First-principles data

compound & space group & functional & result \\
\hline
γ-CuBr & F$\bar{4}$3m & r2SCAN+D3 & cell volume V (8 atoms) 177.2 Å³ \\
orthorhombic Al$_{2}$S$_{2}$Se & Imm2 & MACE-MPA-0+D3(BJ) (machine-learned potential) & cell volume 222.0 Å³; number of formula units Z 2; volume per atom 22.20 Å³ \\
monoclinic BeCdZn$_{2}$Te$_{4}$ & Cm & PBEsol & cell volume V 444.8 Å³; number of atoms in the cell 16 \\
orthorhombic SrCaTi$_{2}$O$_{6}$ & Imm2 & SevenNet-l3i5 (machine-learned potential) & volume of the conventional unit cell 238.5 Å³; number of formula units Z 2 \\
orthorhombic VNbO$_{4}$ & Cmmm & LDA & conventional cell volume 125.6 Å³; number of atoms in the cell 12 \\
cubic Ni$_{4}$CrGeO$_{8}$ & F$\bar{4}$3m & PBE+U & unit cell volume (Z = 4) 576.2 Å³; volume per atom 10.29 Å³ \\
α-SnSe & Pnma & rev-vdW-DF2 & unit cell volume 219.7 Å³; number of atoms in the cell 8 \\
HgZnSeTe & R3m & SevenNet-0 (machine-learned potential) & unit cell volume (hexagonal axes) 361.6 Å³; number of atoms in the cell 12 \\
orthorhombic Ga$_{3}$AsSb$_{2}$ & Pmm2 & r2SCAN & volume of the conventional unit cell (Z = 2) 320.6 Å³ \\
monoclinic Cs$_{2}$SnP$_{2}$Se$_{6}$ & P2$_{1}$/c & r2SCAN0 & unit-cell volume 1521 Å³; number of atoms in the cell 44; volume per atom 34.57 Å³ \\
orthorhombic SrCaPd$_{2}$Zn & Imm2 & MS-PBEl & volume of the conventional unit cell (10 atoms) 231.3 Å³ \\
BaCuGaSi2 & I-4m2 & PBEsol & unit-cell volume (10 atoms) 191.8 Å³ \\
monoclinic Co$_{3}$OsGa & Cm & MACE-MPA-0 (machine-learned potential) & conventional cell volume 120.4 Å³; number of formula units Z 2 \\
A15 Ta$_{3}$Au & Pm$\bar{3}$n & SCAN+rVV10 & cell volume 136.9 Å³; number of atoms in the cell 8 \\
tetragonal CeOs$_{4}$B$_{4}$ & P4$_{2}$/n & r2SCAN & volume of the unit cell 227.9 Å³; number of atoms in the cell 18 \\
monoclinic LiCaBrCl$_{2}$ & P2$_{1}$/m & r2SCAN+rVV10 & cell volume V 260.2 Å³; number of atoms in the cell 10; volume per atom 26.02 Å³ \\
cubic Mo$_{6}$CoCu & Pm$\bar{3}$ & MS2 & unit cell volume 114.6 Å³; number of formula units Z 1 \\
rhombohedral InBNAs & R3m & WC & unit-cell volume (hexagonal axes) 180.9 Å³; number of atoms in the cell 12 \\
MnScAlO4 & R3m & r2SCAN+U & conventional cell volume (hexagonal axes) 234.2 Å³; number of formula units Z 3; volume per atom 11.15 Å³ \\
trigonal Cd$_{2}$SnSSe$_{2}$ & P$\bar{3}$m1 & AM05 & volume of the unit cell 138.6 Å³; number of atoms in the cell 6; volume per atom 23.10 Å³ \\
tetragonal VO$_{2}$ & P4$_{2}$nm & r2SCAN & unit cell volume 58.50 Å³; number of formula units Z 2; volume per atom 9.750 Å³ \\
rhombohedral PbCdS$_{2}$ & R3m & PET-OMat-S (machine-learned potential) & cell volume V (hexagonal axes) 369.8 Å³; number of formula units Z 3 \\
PdCuPb & P63/mmc & r2SCAN+rVV10 & unit cell volume (6 atoms) 101.6 Å³ \\
tetragonal Ba$_{2}$AuTl & P4/mmm & r2SCAN & conventional cell volume (Z = 1) 140.2 Å³; volume per atom 35.06 Å³ \\